- ScCuSnS₃ (P2₁/m): PBEsol (remark: doubtful) average ε_∞ 12.79, mean long-wavelength refractive index 3.576
- Ir(111) on GaPO4(01−12) (berlinite structure): r2SCAN+rVV10 with HSE06 band edges n-type Schottky barrier height 2.70 eV